Formula	Space group	Case	Functional	Formation energy with Fermi level at valence band top (charge +1) [eV]	Formation energy with Fermi level at valence band top (charge 0) [eV]	Formation energy with Fermi level at valence band top (charge -1) [eV]
β-sodium borohydride	#137	H interstitial, in equilibrium with the phases into which the crystal would decompose	r²SCAN with HSE06 band edges	-1.38	2.99	7.00